Computed values

[r2SCAN meta-GGA] AuLaOS [#67]: energy above the convex hull = 0.0 meV per atom, cohesive energy = 5.50 eV atom⁻¹, density = 8.16 g cm⁻³, spin-orbit-corrected formation energy per atom = -2.207 eV atom⁻¹
[r2SCAN+rVV10] C11H13N3O3 [#2]: energy above the convex hull = 203 meV per atom, cohesive energy = 4.85 eV atom⁻¹, density = 1.44 g cm⁻³